compound & symmetry & functional & energy above hull [meV/atom] & cohesive energy [eV/atom] & states at Fermi level [per eV per atom] & unenhanced Sommerfeld coefficient [mJ/(mol K²)] & density [g/cm³] \\
\hline
Ru2FeGa & P4/mmm & r2SCAN meta-GGA & 50 & 5.20 & 0.80 & 7.52 & 10.27 \\